Calculated properties

laitakarite (Bi₄Se₃) (R3̄m), at 300 kelvin by r2SCAN+rVV10 (remark: metallic, and in good metals electrons carry most of the heat; the lattice part leaves out scattering by electrons, so may be too high) → lattice thermal conductivity 1.5 W/(m K), isotopically pure lattice thermal conductivity 1.5 W/(m K), lattice thermal conductivity in 100 nm grains 1.2 W/(m K), lattice thermal diffusivity 1.2 mm²/s, isochoric heat capacity 1.33 MJ/(m³ K), heat capacity weighted anharmonic linewidth percent of frequency 3.2
tetragonal LaCrFeP₂ (I4̄m2) by r2SCAN → colour CIELAB (L*) 76, colour CIELAB (a*) -1, colour CIELAB (b*) 8, colour CIELAB (C*) 8